{"formula": "La2Ir3GaGe4", "sg": "P-4m2, #115", "xc": "r²SCAN", "Fermi-level DOS projected onto Ge 4p orbitals (per eV per Ge atom)": 0.36}
{"formula": "Ca5Ga5Sn", "sg": "P-6m2, #187", "xc": "r²SCAN", "Fermi-level DOS projected onto Ca 3d orbitals (per eV per Ca atom)": 0.28, "Fermi-level DOS projected onto Ga 4s orbitals (per eV per Ga atom)": 0.028, "Fermi-level DOS projected onto Ga 4p orbitals (per eV per Ga atom)": 0.32, "Fermi-level DOS projected onto Sn 5s orbitals (per eV per Sn atom)": 0.014, "Fermi-level DOS projected onto Sn 5p orbitals (per eV per Sn atom)": 0.41}